With r2SCAN+rVV10 with HSE06 band edges, we obtain for a chlorine-on-selenium substitution in Rb3GePSe7 (P-1, #2) (2i position, fractional coordinates 0.47, 0.48, 0.7) an unpaired electron count at charge +1 of 0.00, an unpaired electron count at charge 0 of 1 and an unpaired electron count at charge -1 of 0.00.

With r2SCAN+rVV10 with HSE06 band edges, we obtain for S on Al's site in Mg2Al2S5 (P-3m1) an unpaired electron count at charge +1 of 0.00, an unpaired electron count at charge 0 of 1, an unpaired electron count at charge -1 of 0.00, an unpaired electron count at charge -2 of 1 and an unpaired electron count at charge -3 of 0.00.

With r2SCAN with HSE06 band edges, we obtain for Cr on Zn's site in YZnAsO (P4/nmm) (remark: further charges may be stable) an unpaired electron count at charge +1 of 3, an unpaired electron count at charge 0 of 4 and an unpaired electron count at charge -1 of 5.

Calculations on a selenium-on-bromine substitution in CsNb4Br11 (Pmma, #51) (crystallographic position 4j, x/a = 0.09, y/b = 0.5, z/c = 0.22) with r2SCAN+rVV10 with HSE06 band edges yield an unpaired electron count at charge +1 of 0.00, an unpaired electron count at charge 0 of 1 and an unpaired electron count at charge -1 of 0.00.

Calculations on a magnesium antisite on the mercury site in MgHgO2 (R-3m, #166) with r2SCAN with HSE06 band edges yield an unpaired electron count at charge +1 of 1 and an unpaired electron count at charge 0 of 0.00.

With r2SCAN+rVV10 with HSE06 band edges, we obtain for a cadmium vacancy in Cd4TeSe3 (R3m, #160) (3a (0, 0, 0)) (remark: further charges may be stable) an unpaired electron count at charge -1 of 1 and an unpaired electron count at charge -2 of 0.00.

Calculations on a zinc antisite on the tellurium site in zinc telluride (F-43m, #216) with r2SCAN+rVV10 with HSE06 band edges yield an unpaired electron count at charge +2 of 0.00, an unpaired electron count at charge +1 of 1, an unpaired electron count at charge 0 of 0.00, an unpaired electron count at charge -1 of 1 and an unpaired electron count at charge -2 of 0.00.

Calculations on a vanadium-on-beryllium substitution in wurtzite beryllium monoxide (P6_3mc, #186) with r2SCAN with HSE06 band edges yield an unpaired electron count at charge +3 of 0.00, an unpaired electron count at charge +2 of 1, an unpaired electron count at charge +1 of 2, an unpaired electron count at charge 0 of 3, an unpaired electron count at charge -1 of 4 and an unpaired electron count at charge -2 of 5.